First-principles data

compound & symmetry & method & refractive index at 589 nm with excitons & measured \\
\hline
zinc-blende MgSe & F$\bar{4}$3m, cubic & HSE06+BSE & 2.434 & MgSe (rock salt, Fm-3m): refractive index 2.44 (at 589 nm) \\